Calculated properties

| Formula | Symmetry | Case | Theory | Remark | Result |
|---|---|---|---|---|---|
| AgBi₃O₂(PO₄)₂ | P1, No. 1 | vacancy on the bismuth sublattice (VBi), site 1a at 0.18 0.59 0.07 | r2SCAN with HSE06 band edges | - | zero phonon line (electron capture at charge -2) 2.13 eV; relaxation energy (electron capture at charge -2) 0.93 eV; mean phonon energy (electron capture at charge -2) 58 meV; classical barrier to nonradiative capture (electron capture at charge -2) 0.39 eV; emission peak if radiative (electron capture at charge -2) 1.20 eV; emission width at 300 K (electron capture at charge -2) 0.61 eV |
| Mg₄ZnSe₅ | R3m, No. 160 | selenium-on-zinc antisite (SeZn) | r2SCAN+rVV10 with HSE06 band edges | - | zero phonon line (hole capture at charge -1) 2.12 eV; relaxation energy (hole capture at charge -1) 1.08 eV; mean phonon energy (hole capture at charge -1) 15 meV; lower bound on the Huang Rhys factor (hole capture at charge -1) 71.7; classical barrier to nonradiative capture (hole capture at charge -1) 0.25 eV; emission peak if radiative (hole capture at charge -1) 1.04 eV |
| Dy₂ZnS₄ | Pnma, No. 62 | zirconium dopant on a dysprosium site (ZrDy), site 4a at 0 0 0 | r2SCAN with HSE06 band edges | - | zero phonon line (hole capture at charge 0) 2.40 eV; relaxation energy (hole capture at charge 0) 0.40 eV; mean phonon energy (hole capture at charge 0) 36 meV; lower bound on the Huang Rhys factor (hole capture at charge 0) 11.2; classical barrier to nonradiative capture (hole capture at charge 0) 2.46 eV; emission peak if radiative (hole capture at charge 0) 2.00 eV |
| spinel MgIn₂S₄ | - | sulfur-on-indium antisite (SIn) | r2SCAN with HSE06 band edges | further charges may be stable | zero phonon line (electron capture at charge +1) 1.48 eV; relaxation energy (electron capture at charge +1) 1.26 eV; mean phonon energy (electron capture at charge +1) 17 meV; lower bound on the Huang Rhys factor (electron capture at charge +1) 75.8; classical barrier to nonradiative capture (electron capture at charge +1) 0.01 eV |